DFT results

DFT-r2SCAN run on La2MnNi3 in R-3m finished: theoretical density = 8.13 g/cm³, energy above the convex hull of competing phases = 84 meV/atom, cohesive energy = 4.36 eV/atom, density of states at the Fermi level = 0.59 per eV per atom
r²SCAN+rVV10 run on B2 sodium fluoride finished: theoretical density = 3.25 g/cm³, energy above the convex hull of competing phases = 135 meV/atom, cohesive energy = 3.86 eV/atom [lab value: NaF (Fm-3m): density 2.79 g/cm³ (293 K), cohesive energy 3.944 eV per atom]
r²SCAN+U run on iron oxyfluoride in Pca21 finished: theoretical density = 4.61 g/cm³, energy above the convex hull of competing phases = 6 meV/atom [lab value: FeOF (rutile, P42/mnm): density 4.58 g/cm³ (X-ray density, X-ray cell)]
r²SCAN+U run on MnTi2O4 in I41/a finished: theoretical density = 4.38 g/cm³, energy above the convex hull of competing phases = -6 meV/atom [lab value: MnTi2O4 (spinel, Fd-3m): density 4.37 g/cm³ (pycnometry)]
DFT-r2SCAN run on ErPt2Si2 in I4/mmm finished: theoretical density = 11.72 g/cm³, density of states at the Fermi level = 0.315 per eV per atom
DFT-PBE run on V2MoB6 in P6/mmm finished: theoretical density = 5.94 g/cm³, energy above the convex hull of competing phases = 53 meV/atom, cohesive energy = 6.66 eV/atom, density of states at the Fermi level = 0.42 per eV per atom
DFT-r2SCAN run on Mn3Zn2 in I4/mmm finished: theoretical density = 6.86 g/cm³, energy above the convex hull of competing phases = 6 meV/atom, cohesive energy = 2.62 eV/atom, density of states at the Fermi level = 0.58 per eV per atom
DFT-r2SCAN run on LiNiSn2 in P-3m1 finished: theoretical density = 6.27 g/cm³, cohesive energy = 3.39 eV/atom, density of states at the Fermi level = 0.414 per eV per atom
DFT-PBEsol run on SrCa2NBi in P4/mmm finished: theoretical density = 5.292 g/cm³, mean nearest-neighbor separation = 2.670 Å, average distance d_avg from Ca to the 2 nearest atoms = 2.442 Å, average distance d_avg from Sr to the 2 nearest atoms = 2.570 Å
r²SCAN+rVV10 run on SrFe2P2 in I4/mmm finished: theoretical density = 4.98 g/cm³, energy above the convex hull of competing phases = -83 meV/atom, cohesive energy = 4.57 eV/atom, density of states at the Fermi level = 0.14 per eV per atom
DFT-PBE run on Cs3AcBr6 in P21/c finished: theoretical density = 3.70 g/cm³, energy above the convex hull of competing phases = 11 meV/atom, cohesive energy = 3.36 eV/atom
DFT-r2SCAN run on Fe2Se3 in Cmc21 finished: theoretical density = 4.72 g/cm³, cohesive energy = 3.69 eV/atom
DFT-PBE run on Cs2KYCl6 in Fm-3m finished: theoretical density = 2.76 g/cm³, energy above the convex hull of competing phases = 1 meV/atom, cohesive energy = 3.72 eV/atom
DFT-r2SCAN run on iron antimonate in Cmmm finished: theoretical density = 6.03 g/cm³, cohesive energy = 4.70 eV/atom [lab value: FeSbO4 (rutile, P42/mnm): density 6 g/cm³ (powder)]
DFT-r2SCAN run on Ti2Ni2InSb in R3m finished: theoretical density = 7.25 g/cm³, cohesive energy = 4.47 eV/atom
DFT-r2SCAN run on Cs4CuO4 in P-421c finished: theoretical density = 4.75 g/cm³, energy above the convex hull of competing phases = 130 meV/atom, cohesive energy = 3.02 eV/atom